Computed values

crystal & space group & case & functional & ω at 50% κph accumulation (100 nm grains) [1/cm] & ω at 90% κph accumulation (100 nm grains) [1/cm] \\
\hline
PtTiO4 & I4_1md, No. 109 & at a temperature of 300 K & r2SCAN & 98 & 212 \\
chalcopyrite ZnSnN2 & - & at a temperature of 300 K & r2SCAN & 113 & 193 \\
SrV2(P2O7)2 & P-1, No. 2 & at a temperature of 600 K & r²SCAN+U & 103 & 530 \\
BaSrSi & Pnma, No. 62 & at a temperature of 300 K & r2SCAN & 37 & 97 \\
Ba2Ca(BO3)2 & R-3m & at 300 K & r2SCAN & 107 & 282 \\
NiRhTaO6 & P4_2nm, No. 102 & at a temperature of 600 K & r²SCAN+U & 81 & 253 \\
Al2SnO4F2 & Pnma, No. 62 & at a temperature of 600 K & r2SCAN & 84 & 346 \\
Ba2WMoO8 & I-4, No. 82 & at a temperature of 600 K & r2SCAN & 47 & 291 \\
SbBO3 & P2_1/c, No. 14 & at a temperature of 600 K & r²SCAN+rVV10 & 54 & 418 \\
NaCuO2 & C2/m, No. 12 & at a temperature of 600 K & r2SCAN & 134 & 323 \\
MgAl2TeO6 & C2/c, No. 15 & at a temperature of 600 K & r2SCAN & 84 & 341 \\
Ba2Y2O5 & C2/m & at 600 K & r2SCAN & 64 & 266 \\
MgPtSc2O6 & R-3, No. 148 & at a temperature of 600 K & r2SCAN & 97 & 289 \\
YScO2Te & P2_1/m, No. 11 & at a temperature of 300 K & r2SCAN & 84 & 346 \\
Ca2MnWN4 & Pmn2_1, No. 31 & at a temperature of 600 K & r2SCAN & 65 & 183 \\
Ga2TeSe2 & Cc, No. 9 & at a temperature of 300 K & r²SCAN+rVV10 & 38 & 89 \\
La2MnTiO6 & P2_1/c, No. 14 & at a temperature of 600 K & r²SCAN+U & 58 & 226 \\
SnO2 & Pbcn, No. 60 & at a temperature of 300 K & r2SCAN & 104 & 237 \\
Ag2CdO4 & I4_1/amd, No. 141 & at a temperature of 300 K & r2SCAN & 103 & 235 \\
half-Heusler ScPtSb & F-43m, No. 216 & at a temperature of 300 K & r2SCAN & 68 & 145 \\
BaCaZnP2 & Cmc2_1, No. 36 & at a temperature of 300 K & r²SCAN+rVV10 & 57 & 181 \\
RbHoO2 & R-3m, No. 166 & at a temperature of 600 K & r2SCAN & 91 & 177 \\
Sr2OTe & P4/nmm, No. 129 & at a temperature of 600 K & r²SCAN+rVV10 & 64 & 168 \\
CaBi2S4 & Pnma & at 300 K & r²SCAN+rVV10 & 42 & 134 \\